Simulation summary

crystal & symmetry & method & result \\
\hline
GeSc2SeTe3 & Imm2 & SevenNet-l3i5 (machine-learned potential) & unit cell volume (Z = 2) 391.2 Å³; volume per atom 27.94 Å³ \\
monoclinic Sc₂Fe & C2/m, #12 & r²SCAN & unit cell volume (12 atoms) 242.0 Å³ \\